Compound & Space group & Theory & Result \\
\hline
Co$_{7}$Rh & Fm-3m & DFT-r2SCAN & cell volume V (32 atoms) 364.8 Å³ \\
Pd$_{2}$ScZn$_{2}$ & C2/m & DFT-PBEsol & cell volume V 154.5 Å³; number of atoms in the cell 10; volume per atom 15.45 Å³ \\
CsMgMnBi2 & I-4m2 & DFT-r2SCAN & cell volume V (10 atoms) 350.3 Å³ \\
V$_{2}$Hf$_{2}$CN$_{3}$ & C2/m & DFT-r2SCAN & cell volume V (16 atoms) 166.8 Å³ \\
orthorhombic HfSrO$_{3}$ & Pnma & r2SCANh & cell volume V (20 atoms) 271.6 Å³ \\
RbGeI3 & Pna21 & r2SCAN+rVV10 & cell volume V (Z = 4) 813.0 Å³ \\
MgMnPd2 & R-3m & DFT-PBEsol & cell volume V (hexagonal axes) 178.3 Å³; number of formula units Z 3 \\
Sr2AuSb & Fm-3m & DFT-r2SCAN & cell volume V 489.7 Å³; number of atoms in the cell 16 \\
Ga$_{5}$In$_{3}$P$_{2}$As$_{6}$ & R3m & r2SCAN+D4 & cell volume V (hexagonal axes) 1149 Å³; number of formula units Z 3 \\
RhV & Pm-3m & DFT-r2SCAN & cell volume V 27.84 Å³; number of atoms in the cell 2 \\
IrCu2NiAl4 & Pmm2 & DFT-PBEsol & cell volume V (8 atoms) 102.3 Å³; volume per atom 12.79 Å³ \\
Hf$_{2}$Ge$_{2}$SeS & P4mm & r2SCAN+SOC & cell volume V 108.6 Å³; number of atoms in the cell 6 \\
MgHf3Pt2 & P4/mmm & optB88-vdW & cell volume V (Z = 1) 113.8 Å³; volume per atom 18.97 Å³ \\
Sc2O & P42/mnm & DFT-r2SCAN & cell volume V 91.98 Å³; number of atoms in the cell 6 \\
AlSc$_{6}$YN$_{8}$ & Pmm2 & DFT-PBE & cell volume V 185.8 Å³; number of formula units Z 1 \\
Mn$_{3}$MoTiZr & P6$_{3}$mc & DFT-r2SCAN & cell volume V (12 atoms) 187.7 Å³ \\
Ni & Fm-3m & DFT-PBEsol & cell volume V (4 atoms) 41.54 Å³; volume per atom 10.38 Å³ \\
SnHgAg$_{2}$S$_{2}$TeSe & Cm & DFT-PBEsol & cell volume V (16 atoms) 428.3 Å³ \\
CoLiCs$_{2}$I$_{6}$ & P-3m1 & BEEF-vdW & cell volume V 414.9 Å³; number of formula units Z 1 \\
ordered In$_{0.4}$Ga$_{0.6}$N & I-4m2 & r2SCAN+D3(BJ) & cell volume V (20 atoms) 256.7 Å³ \\
hexagonal Laves phase Re$_{2}$Lu & - & DFT-r2SCAN & cell volume V 214.9 Å³; number of atoms in the cell 12 \\
PbGe8C & R3m & r2SCAN+rVV10 & cell volume V (hexagonal axes, 30 atoms) 660.0 Å³; volume per atom 22.00 Å³ \\
CdHgBeS$_{3}$ & Imm2 & DFT-HSE06 & cell volume V 256.2 Å³; number of atoms in the cell 12 \\
NbBTe & R-3m & r2SCAN+D3(BJ)-ATM & cell volume V (hexagonal axes) 306.3 Å³; number of atoms in the cell 18 \\